Simulation summary

## amorphous Hf57La43 oxide
r2SCAN+rVV10 results
remark: a learned potential made the glass
lattice vibrational entropy at room temperature: 2.79 k_B per atom
zero-point energy per atom: 59.4 meV/atom

## amorphous 79Al$_2$O$_3$-21Nb$_2$O$_5$ (mol%)
r2SCAN+rVV10 results
remark: a learned potential made the glass
lattice vibrational entropy at room temperature: 1.72 k_B per atom
zero-point energy per atom: 86.5 meV/atom

## a-C$_{78}$H$_{22}$ (2.661 g/cc)
r2SCAN+rVV10 results
remark: a learned potential made the glass; the glass is under strong stress
lattice vibrational entropy at room temperature: 0.438 k_B per atom
zero-point energy per atom: 207 meV/atom

## a-Si$_{0.4}$Al$_{0.31}$Hf$_{0.29}$O$_{1.507}$N$_{0.225}$
r2SCAN+rVV10 results
remark: a learned potential made the glass
lattice vibrational entropy at room temperature: 1.86 k_B per atom
zero-point energy per atom: 90.1 meV/atom

## amorphous 33.3Ta$_2$O$_5$-46.7TiO$_2$-20PbO (mol%)
r2SCAN+rVV10 results
remark: a learned potential made the glass
lattice vibrational entropy at room temperature: 2.51 k_B per atom
zero-point energy per atom: 69.7 meV/atom

## Co$_{75}$B$_{20}$Cr$_5$ metallic glass
r2SCAN results
remark: a learned potential made the glass
lattice vibrational entropy at room temperature: 3.01 k_B per atom
zero-point energy per atom: 49.2 meV/atom

## amorphous Si73Mg15Y12 oxide
r2SCAN+rVV10 results
remark: a learned potential made the glass
lattice vibrational entropy at room temperature: 1.82 k_B per atom
zero-point energy per atom: 96.1 meV/atom

## Fe$_{44}$Co$_{36}$B$_{20}$ metallic glass
r2SCAN results
remark: a learned potential made the glass
lattice vibrational entropy at room temperature: 3.03 k_B per atom
zero-point energy per atom: 48.6 meV/atom